crystal & space group & functional & remark & Co-site bond length averaged over the 12 nearest neighbours [Å] \\
\hline
FeMn₅Co₆ & C2/m, monoclinic & GGA-PBEsol & doubtful & 2.428 \\